compound & symmetry & functional & remark & result \\
\hline
CdPb$_3$Te$_4$ & C2/m & GFN1-xTB (tight binding) & - & cell volume (16 atoms) 477.6 Å³ \\
MnNSSc & P4/mmm & mBEEF & - & conventional cell volume 56.82 Å³; number of atoms in the cell 4 \\
GePdPtSi & Pmn2$_1$ & MACE-MPA-0 (machine-learned potential) & - & unit-cell volume 126.0 Å³; number of atoms in the cell 8 \\
zinc-blende gallium(III) phosphide & - & LDA & - & volume of the unit cell 159.0 Å³; number of atoms in the cell 8; volume per atom 19.87 Å³ \\
AgGa$_2$LaPd & I-4m2 & r²SCAN & - & volume of the unit cell (10 atoms) 203.7 Å³; volume per atom 20.37 Å³ \\
Mg$_2$P$_4$Sr$_3$ & C2/m & GGA-PBEsol & - & volume of the unit cell 429.4 Å³; number of formula units Z 2 \\
BiTe$_3$Y$_4$ & I4/mmm & r²SCAN & - & cell volume V (16 atoms) 477.8 Å³ \\
MnNb$_2$Ru$_3$ & P6$_3$/mmc & r²SCAN & - & volume of the conventional unit cell (Z = 2) 181.2 Å³ \\
Ag$_3$Cl$_6$CuNa$_2$ & C2 & GGA-PBEsol & - & unit cell volume 600.3 Å³; number of formula units Z 2 \\
Al$_3$Ni$_2$ & P6$_3$/mmc & rMS-RPBEl & - & volume of the unit cell 147.1 Å³; number of atoms in the cell 10 \\
Ag3TaO4 & I-43m & r²SCAN & - & unit cell volume (Z = 8) 859.5 Å³ \\
ZnV2O6 & C2 & GGA-PBEsol & doubtful: this method may have relaxed the cell to another structure than the given one & unit cell volume (18 atoms) 235.9 Å³ \\
CsCl-type rhodium aluminide & - & MACE-MPA-0 (machine-learned potential) & - & unit-cell volume 27.03 Å³; number of formula units Z 1 \\
Hg4SSe2Te & R3m & Stillinger-Weber (force field) & - & unit cell volume (hexagonal axes) 685.8 Å³; number of formula units Z 3 \\
AlBa$_2$SbTe$_5$ & Cmc2$_1$ & r2SCAN+rVV10 & - & cell volume (Z = 4) 1276 Å³ \\
ErPd2Sn & Fm-3m & SevenNet-l3i5 (machine-learned potential) & - & cell volume 309.3 Å³; number of formula units Z 4 \\
F$_6$PbPd & R-3m & r²SCAN & - & unit-cell volume (hexagonal axes) 321.2 Å³; number of formula units Z 3 \\
V4Rh & C2/m & r²SCAN & - & unit cell volume 132.2 Å³; number of formula units Z 2 \\
Ge$_2$LaRh$_2$ & I4/mmm & PET-OMat-S (machine-learned potential) & - & volume of the unit cell (Z = 2) 189.9 Å³ \\
tetragonal BiOCl & P4/nmm & MS2 & - & conventional cell volume 113.9 Å³; number of atoms in the cell 6 \\
AlN$_2$Ni$_6$Tl & P4/mmm & GGA-PBEsol & - & cell volume V (Z = 1) 108.8 Å³ \\
HfSi$_4$TaV$_2$ & Pmmm & GGA-PBE & - & cell volume V (Z = 1) 119.5 Å³; volume per atom 14.94 Å³ \\
Mn3InB & Pm-3m & r²SCAN & - & unit cell volume (5 atoms) 71.00 Å³ \\
Zr2SiGeO8 & I-4m2 & GGA-PBEsol & - & cell volume 272.0 Å³; number of formula units Z 2; volume per atom 11.33 Å³ \\